Computed values

| Formula | Space group | Case | Method | Remark | Result |
|---|---|---|---|---|---|
| cubic copper oxyselenite (Cu2O(SeO3)) | - | - | r2SCAN+U, quasi-harmonic to first order, at constant pressure, with the electrons' part, if any | - | constant-pressure heat capacity C_p at 300 K calculated with r2SCAN+U 135.8 J/(mol K) |
| Zr₁₁Co₄Al₉ | Cmmm | - | r²SCAN | - | hull distance 30 meV per atom; energy of cohesion 5.23 eV atom⁻¹; density of states at the Fermi level 0.47 per eV per atom; band value of the electronic specific heat coefficient 26.9 mJ/(mol K²); mass density 5.69 g/cm3 |
| Li₃UO₃N | Fmmm | temperature: 300 | PET-OMat, anharmonic (SCPH), at 300 K, on a structure that the potential relaxed and DFT didn't | - | SCPH atomic volume at 300 K using a machine learning interatomic potential 11.67 Å³ per atom; S_vib (300 K, SCPH, MLIP) 148.8 J/(mol K) |
| MgSc₂Ru | P4/mmm | on the lattice of MgSc2Zr | PBEsol+DMFT | - | Sommerfeld coefficient γ 5.004 mJ/(mol K²) |
| AgCu₂InSe₄ | I-42m | - | PBEsol+DMFT | - | Sommerfeld coefficient γ 16.784 mJ/(mol K²) |
| Ca₅YAu₆ | Immm | - | r²SCAN | - | hull distance 33 meV per atom; energy of cohesion 3.76 eV atom⁻¹; density of states at the Fermi level 0.60 per eV per atom; band value of the electronic specific heat coefficient 16.9 mJ/(mol K²); mass density 8.71 g/cm3; SOC-corrected formation energy -0.850 eV atom⁻¹ |
| Ca₂Mg₃Ga | Cm | - | r²SCAN | - | hull distance 77 meV per atom; energy of cohesion 2.21 eV atom⁻¹; density of states at the Fermi level 0.47 per eV per atom; band value of the electronic specific heat coefficient 6.66 mJ/(mol K²); mass density 2.28 g/cm3 |
| hexagonal terbium hydroxide (Tb(OH)3) | - | - | r²SCAN | - | heat capacity C_v at 50 K 14.0 J/(mol K); heat capacity C_v at 100 K 40.6 J/(mol K); heat capacity C_v at 200 K 84.7 J/(mol K); heat capacity C_v at 298 K 109.2 J/(mol K); heat capacity C_v at 600 K 137.2 J/(mol K); heat capacity C_v at 1000 K 147.7 J/(mol K) |
| RbPt₂Te₃ | R-3m | - | r2SCAN+rVV10, harmonic, at constant volume | - | harmonic heat capacity C_V at 298 K (r2SCAN) 145.2 J/(mol K) |
| scandium(III) telluride (Sc2Te3) | Fddd | - | r2SCAN+rVV10 | - | heat capacity C_v at 50 K 50.5 J/(mol K); heat capacity C_v at 100 K 91.0 J/(mol K); heat capacity C_v at 200 K 114.0 J/(mol K); heat capacity C_v at 298 K 119.5 J/(mol K); heat capacity C_v at 600 K 123.5 J/(mol K); heat capacity C_v at 1000 K 124.5 J/(mol K) |
| amorphous GeO₂–ZrO₂ (70 mol% GeO₂, 30 mol% ZrO₂) | - | - | r2SCAN+rVV10 | a learned potential made the glass | vibrational contribution to the entropy at 300 K 2.26 k_B per atom; ZPVE 76.0 meV per atom |
| La₇Rh₃ | P6₃mc | - | r²SCAN | - | heat capacity C_v at 50 K 170 J/(mol K); heat capacity C_v at 100 K 224 J/(mol K); heat capacity C_v at 200 K 243 J/(mol K); heat capacity C_v at 298 K 246 J/(mol K); heat capacity C_v at 600 K 249 J/(mol K); heat capacity C_v at 1000 K 249 J/(mol K) |
| ScTi₂ | P-62m | - | r²SCAN | - | hull distance 81 meV per atom; energy of cohesion 4.38 eV atom⁻¹; density of states at the Fermi level 0.69 per eV per atom; band value of the electronic specific heat coefficient 4.89 mJ/(mol K²); mass density 3.96 g/cm3 |
| AlWO₄ | P2₁/c | - | r2SCAN+U, quasi-harmonic to first order, at constant pressure, with the electrons' part, if any | - | constant-pressure heat capacity C_p at 300 K calculated with r2SCAN+U 103.8 J/(mol K) |
| Ni₅PtAl₆ | Cmmm | - | r²SCAN | - | hull distance 20 meV per atom; energy of cohesion 4.94 eV atom⁻¹; density of states at the Fermi level 0.38 per eV per atom; band value of the electronic specific heat coefficient 10.7 mJ/(mol K²); mass density 7.36 g/cm3; SOC-corrected formation energy -0.724 eV atom⁻¹ |
| LaPd2Ge2 | I4/mmm | - | r²SCAN | - | heat capacity C_v at 50 K 54.0 J/(mol K); heat capacity C_v at 100 K 94.0 J/(mol K); heat capacity C_v at 200 K 115.5 J/(mol K); heat capacity C_v at 298 K 120.5 J/(mol K); heat capacity C_v at 600 K 123.5 J/(mol K); heat capacity C_v at 1000 K 124.5 J/(mol K) |
| BaSrCa₂Pt | P4/mmm | - | r²SCAN | - | hull distance 67 meV per atom; energy of cohesion 3.18 eV atom⁻¹; density of states at the Fermi level 0.63 per eV per atom; band value of the electronic specific heat coefficient 7.45 mJ/(mol K²); mass density 4.01 g/cm3; SOC-corrected formation energy -0.421 eV atom⁻¹ |
| ScTi2Fe3 | P4/mmm | - | PBEsol+DMFT | - | Sommerfeld coefficient γ 13.050 mJ/(mol K²) |
| Ti₄N₃S | P6₃/mmc | - | r²SCAN | - | hull distance 51 meV per atom; energy of cohesion 6.33 eV atom⁻¹; density of states at the Fermi level 0.39 per eV per atom; band value of the electronic specific heat coefficient 7.28 mJ/(mol K²); mass density 5.15 g/cm3 |
| CrFeRh | P-6m2 | - | r²SCAN | - | hull distance 139 meV per atom; energy of cohesion 4.55 eV atom⁻¹; density of states at the Fermi level 0.43 per eV per atom; band value of the electronic specific heat coefficient 3.06 mJ/(mol K²); mass density 8.95 g/cm3 |
| Pb₃SnTe₄ | P4/mmm | - | GGA-PBEsol | - | wavenumber of the lowest-lying optical phonon at the Brillouin zone centre (negative if imaginary) 24.62 cm^-1; direction-averaged CLTE at 300 K 18.63 10⁻⁶/K; linear thermal expansivity normal to the c-axis at 300 K 17.65 10⁻⁶/K; α_c at 300 K 20.58 10⁻⁶/K; Gruneisen gamma at 300 K 2.033; isobaric heat capacity at 300 K 204.08 J/(mol K) |
| Nb₆MoCr | I4/mmm | - | r²SCAN | - | hull distance 69 meV per atom; energy of cohesion 5.93 eV atom⁻¹; density of states at the Fermi level 0.99 per eV per atom; band value of the electronic specific heat coefficient 18.72 mJ/(mol K²); mass density 8.60 g/cm3 |
| Ti₃Rh₂Au | P4/mmm | - | r²SCAN | - | hull distance 32 meV per atom; energy of cohesion 5.40 eV atom⁻¹; density of states at the Fermi level 0.77 per eV per atom; band value of the electronic specific heat coefficient 10.86 mJ/(mol K²); mass density 9.74 g/cm3; SOC-corrected formation energy -0.681 eV atom⁻¹ |
| RhPd2Al3 | P4/mmm | - | r²SCAN | - | hull distance 37 meV per atom; energy of cohesion 5.04 eV atom⁻¹; density of states at the Fermi level 0.30 per eV per atom; band value of the electronic specific heat coefficient 4.20 mJ/(mol K²); mass density 7.91 g/cm3 |
| Ba₂H₃I | P-3m1 | - | r²SCAN | - | heat capacity C_v at 50 K 51.0 J/(mol K); heat capacity C_v at 100 K 68.4 J/(mol K); heat capacity C_v at 200 K 87.0 J/(mol K); heat capacity C_v at 298 K 105.0 J/(mol K); heat capacity C_v at 600 K 133.2 J/(mol K); heat capacity C_v at 1000 K 142.8 J/(mol K) |
| Y₂ZnRuO₆ | P2₁/c | - | PET-OMat, harmonic, at constant volume, on a structure that the potential relaxed and DFT didn't | - | harmonic heat capacity at 298 K by a learned potential 202 J/(mol K) |
| NaAgInCl₆ | P312 | - | r2SCAN+rVV10 | - | hull distance 33 meV per atom; energy of cohesion 2.93 eV atom⁻¹; density of states at the Fermi level 0.67 per eV per atom; band value of the electronic specific heat coefficient 14.13 mJ/(mol K²); mass density 3.45 g/cm3 |
| strontium hexafluoroarsenate (Sr(AsF6)2) | I-42d | - | r²SCAN | - | heat capacity C_v at 50 K 86 J/(mol K); heat capacity C_v at 100 K 144 J/(mol K); heat capacity C_v at 200 K 237 J/(mol K); heat capacity C_v at 298 K 291 J/(mol K); heat capacity C_v at 600 K 348 J/(mol K); heat capacity C_v at 1000 K 364 J/(mol K) |
| Sr₄Zn₆F₁₉ | I23 | - | r²SCAN | - | hull distance 84 meV per atom; energy of cohesion 4.27 eV atom⁻¹; density of states at the Fermi level 0.07 per eV per atom; band value of the electronic specific heat coefficient 4.6 mJ/(mol K²); mass density 4.85 g/cm3 |
| osmium tetrachloride (OsCl4) | Cmmm | - | r2SCAN+rVV10 | - | heat capacity C_v at 50 K 33.0 J/(mol K); heat capacity C_v at 100 K 68.0 J/(mol K); heat capacity C_v at 200 K 102.0 J/(mol K); heat capacity C_v at 298 K 113.5 J/(mol K); heat capacity C_v at 600 K 121.5 J/(mol K); heat capacity C_v at 1000 K 123.5 J/(mol K) |
| Ni2Ag3 | R-3m | on the lattice of Pt2Ag3 | PBEsol+DMFT | - | Sommerfeld coefficient γ 46.365 mJ/(mol K²) |
| PtAlIrO₆ | P-31c | - | r²SCAN | - | hull distance 84 meV per atom; energy of cohesion 5.09 eV atom⁻¹; density of states at the Fermi level 0.33 per eV per atom; band value of the electronic specific heat coefficient 7.11 mJ/(mol K²); mass density 9.48 g/cm3; SOC-corrected formation energy -1.404 eV atom⁻¹ |